compound & space group & method & result \\
\hline
Ge3Si & P63mc & PET-OMat-S (machine-learned potential) & volume of the conventional unit cell (8 atoms) 183.0 Å³; volume per atom 22.87 Å³ \\
defect chalcopyrite ZnGa2S4 & I-4 & HSE06+D3 & volume of the conventional unit cell (14 atoms) 282.5 Å³ \\
monoclinic Cu$_2$CoSbO$_5$ & Cm & r2SCAN+U+rVV10 & volume of the conventional unit cell 1234 Å³; number of formula units Z 12 \\
AuAg2In2 & Aea2 & PET-OMAD-S (machine-learned potential) & volume of the conventional unit cell 411.3 Å³; number of formula units Z 4 \\